Simulation summary

rhombohedral MoS2(0001)/γ-Bi2MoO6(100) interface by r2SCAN+rVV10 with HSE06 band edges -> VBM of MoS2 relative to Bi2MoO6 1.83 eV, CBM of MoS2 relative to Bi2MoO6 0.20 eV
tetragonal CdZnS2 [I-42d], at 300 K by r²SCAN -> a-axis lattice thermal conductivity of a single 100 nm grain 4.4 W/m-K, intragrain lattice thermal conductivity along b for a grain size of 100 nm 4.4 W/m-K, intragrain lattice thermal conductivity along c for a grain size of 100 nm 3.9 W/m-K
NiCr3(PO4)4 [Pm] by r2SCAN+U -> elastic stiffness constant C44 69.0 GPa, elastic stiffness constant C55 60.1 GPa, elastic stiffness constant C66 58.2 GPa, elastic stiffness constant C15 0.9 GPa, elastic stiffness constant C25 -0.1 GPa, elastic stiffness constant C35 6.0 GPa
tetragonal CuGaS2(101)/perovskite CaSnO3(010) interface by r2SCAN+rVV10 with HSE06 band edges -> VBM of CuGaS2 relative to CaSnO3 2.46 eV, CBM of CuGaS2 relative to CaSnO3 0.44 eV
tetragonal K2NaNbSe4 [I-42m] by r²SCAN -> volume per atom 29.8 A^3/atom
Cd5S4Se [I4/m], -1% uniaxial strain along [001] by r²SCAN -> length of lattice vector a 8.730 Å, c-axis lattice parameter 5.457 Å, calculated density 6.143 g/cm^3, average nearest-neighbor distance ⟨d_NN⟩ 2.700 Å, min. S–1NN distance 2.693 Å, distance from S to its farthest first-shell neighbor 2.773 Å
monoclinic C6H8N2O2 [P21/c], at 8 GPa by DD-RSH-CAM -> computed energy gap 3.97 eV
ZnIn2Se4, sheet by GGA-PBEsol (remark: doubtful) -> electron work function 6.29 eV
triclinic RaFe2(PO4)2 [P-1] by r2SCAN+U shifted to the HSE06 gap -> 589 nm index of refraction with vibration direction nearly normal to (001) 1.77, n(589 nm) at 37° from the a axis 1.79, principal refractive index at 589 nm (8° from b) 1.80
orthorhombic TiCoIn [Cmcm] by r2SCAN with spin–orbit coupling -> orbital contribution to the Ti magnetic moment with spins oriented along the a axis -0.002 μ_B, orbital moment per Ti atom (M ∥ c) 0.003 μ_B, orbital moment per Co atom (M ∥ c) 0.033 μ_B
HfS2 [P63/mmc], S vacancy by r2SCAN+rVV10 with HSE06 band edges (remark: further charges may be stable) -> (+1/+2) level relative to the valence band maximum 1.56 eV, (+1/+2) level's depth below the conduction band minimum 0.32 eV
tetragonal NiPd4 [I4/mmm] by r²SCAN -> formation enthalpy -0.02 eV/atom
monoclinic Tl2TcBr4Cl2 [C2/m] by r2SCAN with spin–orbit coupling -> MAE/V 0.61 MJ/m³, E_MAE 0.96 meV per magnetic atom
tetragonal GaP [P42/mnm], at 300 K by r²SCAN -> 50% thermal conductivity accumulation frequency 56 cm-1, 90% thermal conductivity accumulation frequency 119 cm-1
rhombohedral COS [R3m], at 3 GPa by HSE06+D3 -> lowest zone-center optical phonon frequency (negative if imaginary) 142.7 cm-1
AuCrF6 [R-3] by r2SCAN+U -> E_hull 80 meV/atom, calculated density 6.02 g/cm^3, ΔE_f with SOC -2.036 eV/atom
orthorhombic Ga3AlPAs3 [Pmm2], +3% biaxial strain in the (001) plane by MS2 -> computed smallest direct gap 1.087 eV
monoclinic SbSe2 [C2/m], 2D form, 4 layers by HSE06+D3 -> cleavage energy E_cl 0.30 J/m^2
CaLa2Rh [R-3m] by r²SCAN -> magnetization M 0.11 μB/atom
tetragonal SrAg8Ga4 [I4/mmm] by r²SCAN -> real part ε_1 of the complex permittivity for 633 nm light -18, imaginary relative permittivity (2nk) at 633 nm 20
Sr4Hf3TiO12 [P-1] by r²SCAN -> a-axis lattice thermal conductivity at room temperature (r2SCAN, phonon BTE) 2.53 W/m-K, lattice contribution to the thermal conductivity along b at room temperature (Boltzmann transport, r2SCAN meta-GGA) 2.63 W/m-K, c-axis κ_lat at room temperature from first-principles Boltzmann transport (r²SCAN) 2.56 W/m-K, phonon mean-free-path at a normalised accumulated thermal conductivity of 0.5 at room temperature (Peierls–Boltzmann equation, r²SCAN) 5.0 nm, isotropic average of the lattice thermal conductivity tensor at room temperature without isotopic disorder (phonon Boltzmann equation, r2SCAN meta-GGA) 2.57 W/m-K, proportion of heat-carrying phonon scattering due to four-phonon interactions in an r2SCAN BTE calculation at room temperature 16.0 %
tetragonal ScGa [I41/amd] by r²SCAN -> Ga quadrupolar coupling constant C_Q (absolute value) 9.76 MHz, max. NQR freq. (Ga) 5.48 MHz
orthorhombic LiSi2N3 [Cmc21], at 300 K by r²SCAN -> phonon frequency below which 50% of the heat is carried for a grain size of 100 nm 199 cm-1, phonon frequency below which 90% of the heat is carried for a grain size of 100 nm 374 cm-1
cubic Ru7Co [Fm-3m], +1.6% biaxial strain in the (001) plane, other dimensions held by r²SCAN -> average nearest-neighbor distance ⟨d_NN⟩ 2.672 Å, min. Ru–1NN distance 2.672 Å, distance from Ru to its farthest first-shell neighbor 2.693 Å